formula & symmetry & functional & result \\
\hline
Y$_3$GeC & Pm-3m & TM & volume of the unit cell 109.3 Å³; number of formula units Z 1; volume per atom 21.86 Å³ \\
W$_3$TiS$_6$Te$_2$ & P3m1 & HSE06+D3(BJ) & volume of the unit cell 222.4 Å³; number of formula units Z 1 \\